Q: What does VASP (PBEsol) give for WS$_{2}$:Ta ([Ta] = 10^20.67 cm⁻³, growth temperature 1100 °C, anion share 0.6)?
A: The log10 of the holes per cm³ is 20.67 and the supersaturation is -0.252 eV.